DFT results

RbHf4Zr2N7 (space group R-3m)
functional: a learned potential, on slabs that it relaxed and DFT didn't
Wulff area fraction of the main facet family from slabs relaxed with a machine-learning potential but not with DFT: 63 %
equilibrium crystal shape (ECS) elongation from MLFF-relaxed slabs without DFT relaxation: 1
ECS sphericity from MLFF-relaxed slabs without DFT relaxation: 0.65